First-principles data

1. Nb₂RbPSe₁₀ in Pc: r2SCAN+rVV10 stiffness coefficient c11 29.4 GPa, stiffness coefficient c12 9.9 GPa, stiffness coefficient c13 15.5 GPa, stiffness coefficient c22 30.3 GPa, stiffness coefficient c23 14.2 GPa, stiffness coefficient c33 79.7 GPa
2. Ag₂Ca₆Sr in C2/m: r²SCAN stiffness coefficient c44 12.9 GPa, stiffness coefficient c55 5.6 GPa, stiffness coefficient c66 11.6 GPa, stiffness coefficient c15 -0.3 GPa, stiffness coefficient c25 1.4 GPa, stiffness coefficient c35 -4.4 GPa
3. Cu₂Gd in Imma: r²SCAN stiffness coefficient c11 135 GPa, stiffness coefficient c12 61.0 GPa, stiffness coefficient c13 91.9 GPa, stiffness coefficient c22 102 GPa, stiffness coefficient c23 57.6 GPa, stiffness coefficient c33 118 GPa
4. TiNb4B6 in Cmmm: r²SCAN stiffness coefficient c11 580 GPa, stiffness coefficient c12 109 GPa, stiffness coefficient c13 148 GPa, stiffness coefficient c22 564 GPa, stiffness coefficient c23 145 GPa, stiffness coefficient c33 490 GPa
5. Hf₂ON₂ in P1: r²SCAN stiffness coefficient c45 7.8 GPa, stiffness coefficient c46 -0.6 GPa, stiffness coefficient c56 0.0 GPa
6. SrLaZnRuO6 in Pc: r²SCAN stiffness coefficient c46 -2.5 GPa
7. AlZn₃ in C2/m: r²SCAN stiffness coefficient c11 121 GPa, stiffness coefficient c12 90.5 GPa, stiffness coefficient c13 72.9 GPa, stiffness coefficient c22 94.3 GPa, stiffness coefficient c23 59.6 GPa, stiffness coefficient c33 132 GPa
8. AlY₃O₆ in R3̄: r²SCAN stiffness coefficient c15 15.3 GPa
9. ZrMgBa₂S₅ in Cmc2₁: r2SCAN+rVV10 stiffness coefficient c11 105 GPa, stiffness coefficient c12 27.9 GPa, stiffness coefficient c13 35.9 GPa, stiffness coefficient c22 64.5 GPa, stiffness coefficient c23 35.7 GPa, stiffness coefficient c33 67.8 GPa
10. RhSeF in C2/m: r2SCAN+rVV10 stiffness coefficient c46 -5.5 GPa
11. Sr₄P₃ in I4̄3d: r2SCAN+rVV10 stiffness coefficient c11 91.7 GPa, stiffness coefficient c12 21.5 GPa, stiffness coefficient c44 19.0 GPa
12. CaMg7Cu5 in Imm2: r²SCAN stiffness coefficient c44 14.4 GPa, stiffness coefficient c55 17.2 GPa, stiffness coefficient c66 25.7 GPa
13. SnMgCu₂Se₄ in P4̄2m: r²SCAN stiffness coefficient c11 77.8 GPa, stiffness coefficient c12 51.2 GPa, stiffness coefficient c13 49.7 GPa, stiffness coefficient c33 77.6 GPa, stiffness coefficient c44 30.7 GPa, stiffness coefficient c66 33.1 GPa
14. BaAs₂ in Pc: r2SCAN+rVV10 and r2SCAN stiffness coefficient c46 2.8 GPa
15. Hg2ZnS3 in P3m1: r²SCAN stiffness coefficient c11 87.1 GPa, stiffness coefficient c12 46.2 GPa, stiffness coefficient c13 47.4 GPa, stiffness coefficient c33 114 GPa, stiffness coefficient c44 16.3 GPa, stiffness coefficient c14 -7.6 GPa
16. AuSrBaGe₂Si in Fmmm: r²SCAN stiffness coefficient c44 28.3 GPa, stiffness coefficient c55 56.3 GPa, stiffness coefficient c66 35.8 GPa
17. FeCrSc₂Si₂C in Cm: r²SCAN stiffness coefficient c44 118 GPa, stiffness coefficient c55 85.1 GPa, stiffness coefficient c66 84.6 GPa, stiffness coefficient c15 27.2 GPa, stiffness coefficient c25 1.3 GPa, stiffness coefficient c35 3.4 GPa
18. HfAg in P4/nmm: r²SCAN stiffness coefficient c11 173 GPa, stiffness coefficient c12 104 GPa, stiffness coefficient c13 107 GPa, stiffness coefficient c33 160 GPa, stiffness coefficient c44 74.9 GPa, stiffness coefficient c66 85.6 GPa
19. SrVNiAs2 in I-4m2: r²SCAN stiffness coefficient c11 140 GPa, stiffness coefficient c12 38.9 GPa, stiffness coefficient c13 51.4 GPa, stiffness coefficient c33 84.6 GPa, stiffness coefficient c44 25.0 GPa, stiffness coefficient c66 46.7 GPa
20. SbAsP₂ in Cm: r2SCAN+rVV10 stiffness coefficient c44 51.6 GPa, stiffness coefficient c55 9.8 GPa, stiffness coefficient c66 16.6 GPa, stiffness coefficient c15 -2.6 GPa, stiffness coefficient c25 -2.5 GPa, stiffness coefficient c35 2.8 GPa
21. Cs2Zn(SO4)2·6H2O in P21/c: r²SCAN stiffness coefficient c11 41.4 GPa, stiffness coefficient c12 20.1 GPa, stiffness coefficient c13 24.4 GPa, stiffness coefficient c22 47.1 GPa, stiffness coefficient c23 15.3 GPa, stiffness coefficient c33 41.9 GPa
22. AgCuPS4 in I-4: r²SCAN stiffness coefficient c16 -3.5 GPa
23. Y5PdS4 in C2/m: r²SCAN stiffness coefficient c44 42.7 GPa, stiffness coefficient c55 51.6 GPa, stiffness coefficient c66 71.5 GPa, stiffness coefficient c15 -7.7 GPa, stiffness coefficient c25 -18.5 GPa, stiffness coefficient c35 20.0 GPa
24. Ag3CuS2 in P1: r²SCAN stiffness coefficient c45 -8.8 GPa, stiffness coefficient c46 2.0 GPa, stiffness coefficient c56 -1.9 GPa